DFT results

crystal	symmetry	case	theory	surface ionization energy [eV]
monoclinic CdPbI₄	No. 12	isolated sheet, 1 layer thick	LDA	6.37